We ran GGA-PBEsol on Pd4Si4Sr (space group I4/m) (remark: without LO-TO splitting) and found that its highest Γ-point phonon frequency is 412 1/cm.

When CoCu2Mg2Zn (space group C2/m) is calculated with WC, the electronic DOS in a window of about ±0.4 eV centered on the Fermi energy is 0.598 states/eV per atom.

We ran r²SCAN on Sn-119 Moessbauer spectrometry of Ho2Rh3Sn5 (space group Cmc2_1) and found that its average isomer shift relative to CaSnO3 or SnO2 is 1.78 mm/s.

When Ag2AuBa6Ir (space group P2_1/c) is calculated with r²SCAN, the volume is 41.3 Å3/atom.